Calculated properties

Compound; Symmetry; Theory; CIELAB lightness L*; Colour parameter a*; CIELAB b*; CIE 1976 a,b chroma
BiGa4Au3Ca2; P-4m2; r2SCAN; 81; 1; 2; 2
Fe4CoRhSi2; P-4m2; r2SCAN; 81; 0.00; 4; 4
HfFe4Ag; F-43m; r2SCAN; 81; 0.00; 6; 6
Zn2NiMgLa; Imm2; r2SCAN; 83; -2; 0.00; 2
Al3YLa12; P4/mmm; r2SCAN; 87; -1; 2; 2
Al4Ni2Sc; Pnma; r2SCAN; 74; 1; -3; 3
YLa4Te5; I4/m; r²SCAN+rVV10; 52; 13; 16; 21
PdErAs; Pnma; r2SCAN; 74; -1; 3; 3
Ga2LaSr; P21/m; r2SCAN; 76; -2; -3; 4
HfSbS; C2/m; r2SCAN; 72; 1; 6; 6
RhFe4; R-3m; r2SCAN; 80; 1; 6; 6
Ag5SbO4; C2/m; r2SCAN; 55; 0.00; -2; 2
Sn4CuRh; I4/mcm; r2SCAN; 83; 1; 0.00; 1
Pt2Cu5B; Pbam; r2SCAN; 82; 0.00; 6; 6
Ir2Hf3Sc; Pmc21; r2SCAN; 74; 0.00; 5; 5
Pd15Ga4Bi; P4/mmm; r2SCAN; 84; 0.00; -1; 1
TaAgAu2; P4/mmm; r2SCAN; 82; 1; 12; 12
Zn3PtIr2Y2La; Amm2; r2SCAN; 79; 3; 2; 4
ScPd3; P63/mmc; r2SCAN; 80; -5; -1; 5
Y2Pt2Au; P4/mbm; r2SCAN; 74; 1; -1; 2
Sn4Pd6Y; P-6m2; r2SCAN; 78; -4; 7; 8
Sc5Mg2Rh2Ag; P4/mbm; r2SCAN; 77; 3; 5; 5
YAu2Ga; R-3m; r2SCAN; 86; -1; 31; 31
Co3MnTa2; R-3m; r2SCAN; 82; 1; 3; 3